Simulation summary

Q: What does an independent-particle absorption spectrum (r2SCAN, shifted to HSE06's gap) give for rhombohedral sodium hexafluoroarsenate (gap: HSE06, wavelength: 589, thickness: 500) (remark: on HSE06's gap)?
A: The abs. coeff. (589 nm) is 0.00 per μm, the photovoltaic efficiency limit for an absorber thickness of 500 nm is 0.0 %, the refractive index at 589 nm is 1.37, the 589 nm birefringence is 0.000 and the Abbe number V_d is 105.8.

Task: estimate the r2SCAN with independent particles and HSE06's gap result for CsTi2(PO3F)2(PO4)F2 (space group P2/c).
Answer: abs. coeff. (589 nm) 0.00 per μm

Task: estimate the an independent-particle absorption spectrum (PBE, shifted to HSE06's gap) result for Sr2Li2As2Te (space group R-3m, #166) (gap: HSE06, wavelength: 589, thickness: 500) (remark: on HSE06's gap).
Answer: abs. coeff. (589 nm) 5.34 per μm and photovoltaic efficiency limit for an absorber thickness of 500 nm 22.9 %